{"compound": "tetragonal AsHfPt5", "space_group": "#123", "method": "r²SCAN", "unscreened plasma energy of free electrons [eV]": 2.77, "least unscreened plasma energy over polarisations [eV]": 2.44, "lowest plasmon [eV]": 21.13, "sunlight absorbed by an opaque piece [%]": 44, "daylight through a 10 nm film [%]": 15, "width of hyperbolic range [eV]": 0.00}
{"compound": "full-Heusler MnPd2Sb", "method": "r²SCAN", "unscreened plasma energy of free electrons [eV]": 5.24, "lowest plasmon [eV]": 12.53, "sunlight absorbed by an opaque piece [%]": 45, "daylight through a 10 nm film [%]": 29, "mean interband ε2 from 800 to 2500 nm": 20}
{"compound": "orthorhombic CoIr2La8Ni", "space_group": "#65", "method": "r²SCAN", "unscreened plasma energy of free electrons [eV]": 2.60, "least unscreened plasma energy over polarisations [eV]": 2.22, "lowest plasmon [eV]": 10.24, "plasmonic quality −ε1/ε2 at 633 nm": 0.37, "sunlight absorbed by an opaque piece [%]": 45, "daylight through a 10 nm film [%]": 34}
{"compound": "tetragonal AuIn2IrLi2Mg2", "space_group": "#115", "method": "r²SCAN", "unscreened plasma energy of free electrons [eV]": 6.32, "least unscreened plasma energy over polarisations [eV]": 5.93, "lowest plasmon [eV]": 12.82, "plasmonic quality −ε1/ε2 at 633 nm": 1.7, "sunlight absorbed by an opaque piece [%]": 29, "daylight through a 10 nm film [%]": 56}
{"compound": "hexagonal C15Pr12Re5", "space_group": "#189", "method": "r²SCAN", "unscreened plasma energy of free electrons [eV]": 1.17, "least unscreened plasma energy over polarisations [eV]": 0.90, "lowest plasmon [eV]": 13.11, "sunlight absorbed by an opaque piece [%]": 57, "daylight through a 10 nm film [%]": 31, "width of hyperbolic range [eV]": 0.00}
{"compound": "tetragonal LaNi2Si2", "space_group": "#139", "method": "r²SCAN", "unscreened plasma energy of free electrons [eV]": 4.70, "least unscreened plasma energy over polarisations [eV]": 4.38, "lowest plasmon [eV]": 15.31, "sunlight absorbed by an opaque piece [%]": 46, "daylight through a 10 nm film [%]": 37, "width of hyperbolic range [eV]": 0.00}
{"compound": "monoclinic ordered Sc3SbTe1.5Se0.5", "space_group": "#12", "method": "r²SCAN", "unscreened plasma energy of free electrons [eV]": 2.62, "least unscreened plasma energy over polarisations [eV]": 2.03, "lowest plasmon [eV]": 16.37, "sunlight absorbed by an opaque piece [%]": 59, "daylight through a 10 nm film [%]": 48, "width of hyperbolic range [eV]": 0.00}
{"compound": "tetragonal As3GePd4Sr2", "space_group": "#115", "method": "r²SCAN", "unscreened plasma energy of free electrons [eV]": 4.36, "least unscreened plasma energy over polarisations [eV]": 3.57, "lowest plasmon [eV]": 13.83, "plasmonic quality −ε1/ε2 at 633 nm": 0.96, "sunlight absorbed by an opaque piece [%]": 38, "daylight through a 10 nm film [%]": 50}
{"compound": "tetragonal HfLi2Pd2", "space_group": "#139", "method": "r²SCAN", "unscreened plasma energy of free electrons [eV]": 4.90, "least unscreened plasma energy over polarisations [eV]": 4.30, "lowest plasmon [eV]": 9.84, "plasmonic quality −ε1/ε2 at 633 nm": 0.41, "sunlight absorbed by an opaque piece [%]": 41, "daylight through a 10 nm film [%]": 42}
{"compound": "tetragonal Al4Au2GaLa", "space_group": "#129", "method": "r²SCAN", "unscreened plasma energy of free electrons [eV]": 4.68, "least unscreened plasma energy over polarisations [eV]": 2.92, "lowest plasmon [eV]": 13.75, "sunlight absorbed by an opaque piece [%]": 42, "daylight through a 10 nm film [%]": 26, "width of hyperbolic range [eV]": 0.00}
{"compound": "hexagonal ordered MnSb0.5As0.5", "space_group": "#187", "method": "r²SCAN", "unscreened plasma energy of free electrons [eV]": 4.73, "least unscreened plasma energy over polarisations [eV]": 4.63, "lowest plasmon [eV]": 17.07, "plasmonic quality −ε1/ε2 at 633 nm": 0.43, "sunlight absorbed by an opaque piece [%]": 38, "daylight through a 10 nm film [%]": 35}
{"compound": "hexagonal CaCu", "space_group": "#194", "method": "r2SCAN+rVV10", "unscreened plasma energy of free electrons [eV]": 4.82, "least unscreened plasma energy over polarisations [eV]": 4.72, "plasmonic quality −ε1/ε2 at 633 nm": 1.7, "sunlight absorbed by an opaque piece [%]": 28, "daylight through a 10 nm film [%]": 58}